First-principles data

Na3MoO3F3 [#146]
functional: DFT-r2SCAN
heat capacity at constant volume (50 K): 36 J/(mol K)
heat capacity at constant volume (100 K): 100 J/(mol K)
heat capacity at constant volume (200 K): 173 J/(mol K)
heat capacity at constant volume (298 K): 204 J/(mol K)
heat capacity at constant volume (600 K): 234 J/(mol K)
heat capacity at constant volume (1000 K): 244 J/(mol K)

CaBi6O4(PO4)4 [#2]
functional: DFT-r2SCAN
heat capacity at constant volume (50 K): 136 J/(mol K)
heat capacity at constant volume (100 K): 282 J/(mol K)
heat capacity at constant volume (200 K): 456 J/(mol K)
heat capacity at constant volume (298 K): 558 J/(mol K)
heat capacity at constant volume (600 K): 691 J/(mol K)
heat capacity at constant volume (1000 K): 741 J/(mol K)

Ba4Mg(CN2)4F2 [#14]
functional: DFT-r2SCAN
heat capacity at constant volume (50 K): 87 J/(mol K)
heat capacity at constant volume (100 K): 196 J/(mol K)
heat capacity at constant volume (200 K): 300 J/(mol K)
heat capacity at constant volume (298 K): 348 J/(mol K)
heat capacity at constant volume (600 K): 408 J/(mol K)
heat capacity at constant volume (1000 K): 441 J/(mol K)

FeSc2VO6 [P1]
functional: r2SCAN+U
heat capacity at constant volume (50 K): 17 J/(mol K)
heat capacity at constant volume (100 K): 65 J/(mol K)
heat capacity at constant volume (200 K): 148 J/(mol K)
heat capacity at constant volume (298 K): 191 J/(mol K)
heat capacity at constant volume (600 K): 232 J/(mol K)
heat capacity at constant volume (1000 K): 243 J/(mol K)

NbBr5 (niobium bromide) [#2]
functional: r2SCAN+rVV10
heat capacity at constant volume (50 K): 73.2 J/(mol K)
heat capacity at constant volume (100 K): 112.2 J/(mol K)
heat capacity at constant volume (200 K): 136.8 J/(mol K)
heat capacity at constant volume (298 K): 143.4 J/(mol K)
heat capacity at constant volume (600 K): 148.2 J/(mol K)
heat capacity at constant volume (1000 K): 148.8 J/(mol K)
experiment: NbBr5 (phase not stated): heat capacity = 147.9 J/(mol K) (298 K)

LaAgSb2 (lanthanum silver antimonide) [#129]
functional: r2SCAN+rVV10
heat capacity at constant volume (50 K): 52.4 J/(mol K)
heat capacity at constant volume (100 K): 82.8 J/(mol K)
heat capacity at constant volume (200 K): 95.2 J/(mol K)
heat capacity at constant volume (298 K): 97.6 J/(mol K)
heat capacity at constant volume (600 K): 99.2 J/(mol K)
heat capacity at constant volume (1000 K): 99.6 J/(mol K)

HfMn6Ge6 (hafnium manganese germanide) [#191]
functional: DFT-r2SCAN
heat capacity at constant volume (50 K): 62 J/(mol K)
heat capacity at constant volume (100 K): 177 J/(mol K)
heat capacity at constant volume (200 K): 272 J/(mol K)
heat capacity at constant volume (298 K): 298 J/(mol K)
heat capacity at constant volume (600 K): 317 J/(mol K)
heat capacity at constant volume (1000 K): 322 J/(mol K)

Ge(SO4)2 [#15]
functional: r2SCAN+rVV10
heat capacity at constant volume (50 K): 29 J/(mol K)
heat capacity at constant volume (100 K): 67 J/(mol K)
heat capacity at constant volume (200 K): 128 J/(mol K)
heat capacity at constant volume (298 K): 169 J/(mol K)
heat capacity at constant volume (600 K): 232 J/(mol K)
heat capacity at constant volume (1000 K): 256 J/(mol K)